Au2Ba6AsI3 in No. 12
functional: r²SCAN+rVV10
η of the EFG at As: 0.73

Ni2KRb2F7 in No. 139
functional: r²SCAN+U
root-mean-square displacement of Rb along one axis at 0 K: 0.047 Å
root-mean-square displacement of K along one axis at 0 K: 0.059 Å
root-mean-square displacement of Ni along one axis at 0 K: 0.040 Å
root-mean-square displacement of F along one axis at 0 K: 0.065 Å

TiVB2 in Amm2
functional: r2SCAN meta-GGA
Ti 3d electron count per atom (filled states): 2.9
occupied Ti 3d band centre relative to EF: -2.09 eV
V 3d electron count per atom (filled states): 3.9
occupied V 3d band centre relative to EF: -1.88 eV
B 2p electron count per atom (filled states): 2.6
occupied B 2p band centre relative to EF: -3.83 eV

AlTe in No. 160
functional: diffusion Monte Carlo on cohesion (with LDA's fixed nodes, against r²SCAN)
ΔE_coh (DMC − DFT): 0.05 eV/atom

Mo2ScO7F in No. 13, conduction electrons
functional: HSE06 + spin-orbit coupling
maximum S²σ/τ at room temperature: 9.1 ×10¹⁰ W/(m K² s)
maximum S²σ/τ at 600 K: 16 ×10¹⁰ W/(m K² s)
maximum S²σ/τ at 900 K: 22 ×10¹⁰ W/(m K² s)

Sn2LiS4 in No. 227
functional: r²SCAN+rVV10, from the Fermi surface
mean intraband plasma frequency: 3.23 eV

Fr2AgNbS4 in Fddd
functional: r²SCAN+rVV10
convex hull distance ΔE_hull: 0.0 meV/atom
density ρ: 4.87 g cm⁻³
formation enthalpy with spin-orbit coupling: -1.201 eV/atom

LaCuTe in P-6m2
functional: HSE06 hybrid DFT
V/N: 24.5 A^3/atom

Ga2Au2MgBa in No. 164
functional: r2SCAN meta-GGA
remark: metallic, and in good metals electrons carry most of the heat
κel at room temperature from the Wiedemann–Franz relation: 36 W m⁻¹ K⁻¹
Pugh's ratio B/G: 2.16
longitudinal sound velocity vL: 3.57 km/s
transverse sound velocity: 1.91 km/s
Debye sound velocity vD: 2.14 km/s
characteristic Debye temperature Θ: 224 K
minimum lattice thermal conductivity: 0.51 W m⁻¹ K⁻¹

BiNbO4(010)/Si(110) heterojunction
functional: r²SCAN+rVV10 with HSE06 band edges
valence band offset Ev(BiNbO4) − Ev(Si): -2.93 eV

MgB2SeS3 in Cm, +2.25% biaxial strain in the (100) plane
functional: optPBE-vdW
wavenumber of the lowest-lying optical phonon at the Brillouin zone centre (negative if imaginary): 93.73 1/cm

Sn3PdLa2 in No. 25
functional: r2SCAN meta-GGA
interband ε2 at 3 eV: 12
interband ε2 at 5 eV: 8.2